Crystal, Space group, Functional, Conventional cell volume (Z = 2) [Å³], Volume per atom [Å³]
InAuNb4, No. 65, DFT-r2SCAN, 220.3, 18.36